{"compound": "cubic NbN (100)/β-BeO2H2 (001)", "method": "r2SCAN+rVV10", "d_min (film–substrate) [Å]": 2.01, "dipole-induced potential shift at the interface [eV]": 0.353}
{"compound": "Cs2AsH", "space_group": "Cmcm", "method": "r2SCAN+rVV10", "conduction-band effective mass along c [m_e]": 0.29, "effective mass of electrons along the crystallographic a axis [m_e]": 0.29, "electron effective mass along [010] [m_e]": 0.48}